DFT results

1. Ca2Sc4P3O2 in I4/mmm: r2SCAN reflectance trough wavelength 570 nm, dip reflectance 17 %
2. C₁₂H₁₀CdN₂O₈ in P2/c, substitutional S on the O site, site 4g at 0.25 0.05 0.2, in equilibrium with the phases into which the crystal would decompose: r2SCAN+rVV10 with HSE06 band edges defect formation energy of the +1 charge state for EF at the valence band edge 0.33 eV, defect formation energy of the 0 charge state for EF at the valence band edge 0.10 eV
3. C3H9ClSi in P21/m, at 0.5 GPa: HSE06+D3 (remark: doubtful) hole effective mass mh* harmonically averaged over directions 1.920 m_e
4. PrOsPO in P4/nmm: r2SCAN Drude plasma energy ħΩ_p 3.01 eV, square root of the mean-square Fermi velocity 5.78 ×10⁵ m/s, ρ0λ product 31.9 ×10⁻¹⁶ Ω m², minimum plasma frequency 0.39 eV, largest principal plasma frequency 3.68 eV, best-axis ρλ 21.4 ×10⁻¹⁶ Ω m²
5. Rh3PdPt12 in P4/mmm: r2SCAN local magnetic moment on Pd 0.34 μB
6. O₂RbY in R-3m, O vacancy defect: r2SCAN with HSE06 band edges (remark: further charges may be stable) (+1/+2) defect level above the top of the valence band 2.65 eV, (+1/+2) defect level below the bottom of the conduction band 2.51 eV, (0/+1) defect level above the top of the valence band 4.23 eV, (0/+1) defect level below the bottom of the conduction band 0.93 eV
7. AgAu₂Ca₃Pt₃Sr₃ in C2: HSE06 density of states within about 0.4 eV of the Fermi energy 0.327 states/eV per atom, alloy formation enthalpy from the Amm2 parent compounds SrCaPtAu and SrCaPtAg -0.978 meV atom⁻¹
8. AlInSe₃TeZn in P1: r2SCAN and r2SCAN+rVV10 refractive index for light polarized at θ = 78° from z and φ = −46° from x 2.575, refractive index for light polarized at θ = 17° from z and φ = 86° from x 2.608, refractive index for light polarized at θ = 77° from z and φ = −138° from x 2.659
9. tetragonal BaCu₂O₂(100)/hexagonal tungsten diselenide (0001): r2SCAN+rVV10 separation work 0.529 J m-2, minimum interfacial distance 2.44 angstrom, interface dipole barrier -0.428 eV
10. ZnCm₂Po₂O₆(SO₄)₂ in P-1: r2SCAN magnitude of the Cm spin magnetic moment with spin-orbit coupling 6.19 μB
11. Tl5GaS4 in Pmmn: r2SCAN+rVV10 heat of formation -0.5 eV per atom
12. Au₄Ca₃In₇ in C2/m: r2SCAN calcium 3d density of states at the Fermi energy per eV per calcium atom 0.37, gold 5d density of states at the Fermi energy per eV per gold atom 0.068, indium 5s density of states at the Fermi energy per eV per indium atom 0.064, indium 5p density of states at the Fermi energy per eV per indium atom 0.37
13. ordered LaSe₀.₅S₀.₅ in R-3m: r2SCAN+rVV10 worst-axis ρ0λ 30.3 ×10⁻¹⁶ Ω m²
14. AlBaLa₅N₂Si in P4/mmm: r2SCAN total magnetic moment per atom 0.0 μB per atom
15. Al₃CaLuO₇ in P2₁: r2SCAN m* of holes at 2° from the a-axis 3.3 m_e, hole effective mass along b 25 m_e
16. ordered Sr₀.₇Ca₀.₃ in C2/m: r2SCAN second-order elastic constant C46 0.0 GPa